Simulation summary

monoclinic MoInO (space group P2/m, monoclinic) by r2SCAN => net magnetic moment 0.00 μB per atom